NbMnP (P-62m) by r2SCAN => total magnetic moment 0.80 μB per formula unit
PbHgO3 (R3c) by r2SCAN => magnetic moment 0.00 μB per formula unit
Ti2CrPt (Ama2, no. 40) by r2SCAN (remark: not the ground state; doubtful) => total magnetic moment 1.28 μB per formula unit
TmMnFe5Sn6 (Cmm2, no. 35) by r2SCAN (remark: 4f moments left out) => net magnetic moment 0.00 μB/formula unit